Within DFT (r2SCAN), Ag3SbF12 (P-1) is found to have a mean Bader charge on silver atoms of 1.41 e, a mean Bader charge on antimony atoms of 3.40 e and a mean Bader charge on fluorine atoms of -0.64 e. Ba3SrBi2S (Immm) was studied in r2SCAN+rVV10, where its mean Bader charge on barium atoms equals 1.32 e, its mean Bader charge on strontium atoms equals 1.41 e, its mean Bader charge on bismuth atoms equals -1.93 e and its mean Bader charge on sulfur atoms equals -1.50 e.